Computed values

crystal	theory	remark	result
CdI2 on HfS2	r2SCAN+rVV10 with HSE06 band edges	this method failed a lab check: barrier for holes	barrier height for holes going from HfS2 to CdI2 -0.210 eV
SnS2 on WSe2	r2SCAN+rVV10 with HSE06 band edges	this method failed a lab check: barrier for holes	barrier height for holes going from WSe2 to SnS2 2.087 eV
2D heterostructure SnS/Sb2Te3	r2SCAN+rVV10 with HSE06 band edges	this method failed a lab check: barrier for holes	barrier height for holes going from Sb2Te3 to SnS 0.003 eV
MoS2 on MoSi2N4	r2SCAN+rVV10 with HSE06 band edges	this method failed a lab check: barrier for holes	barrier height for holes going from MoSi2N4 to MoS2 0.245 eV
2D heterostructure Ca(OH)2/InSe	r2SCAN+rVV10 with HSE06 band edges	this method failed a lab check: barrier for holes	barrier height for holes going from InSe to Ca(OH)2 -0.339 eV
2D heterostructure WTeSe/PtTe2	r2SCAN+rVV10 with HSE06 band edges	this method failed a lab check: barrier for holes	barrier height for holes going from PtTe2 to WTeSe 0.797 eV
2D heterostructure ZrS3/Sb2Te2Se	r2SCAN+rVV10 with HSE06 band edges	this method failed a lab check: barrier for holes	barrier height for holes going from Sb2Te2Se to ZrS3 1.368 eV
2D heterostructure ZnPS3/SnSe2	r2SCAN+rVV10 with HSE06 band edges	this method failed a lab check: barrier for holes	barrier height for holes going from SnSe2 to ZnPS3 0.279 eV
SnSe2 on HfNCl	r2SCAN+rVV10 with HSE06 band edges	this method failed a lab check: barrier for holes	barrier height for holes going from HfNCl to SnSe2 -0.957 eV
2D heterostructure MoSe2/SiH	r2SCAN+rVV10 with HSE06 band edges	this method failed a lab check: barrier for holes	barrier height for holes going from SiH to MoSe2 0.058 eV
2D heterostructure MoTeSe/PtSSe	r2SCAN+rVV10 with HSE06 band edges	this method failed a lab check: barrier for holes	barrier height for holes going from PtSSe to MoTeSe -0.264 eV
MoSSe on MoSeTe	r2SCAN+rVV10 with HSE06 band edges	this method failed a lab check: barrier for holes	barrier height for holes going from MoSeTe to MoSSe 0.546 eV
2D heterostructure ZrSSe/PtSe2	r2SCAN+rVV10 with HSE06 band edges	this method failed a lab check: barrier for holes	barrier height for holes going from PtSe2 to ZrSSe 0.416 eV
2D heterostructure WSi2N4/phosphorene	r2SCAN+rVV10 with HSE06 band edges	this method failed a lab check: barrier for holes	barrier height for holes going from phosphorene to WSi2N4 0.325 eV
ZrS2 on ZrSSe	r2SCAN+rVV10 with HSE06 band edges	this method failed a lab check: barrier for holes	barrier height for holes going from ZrSSe to ZrS2 0.655 eV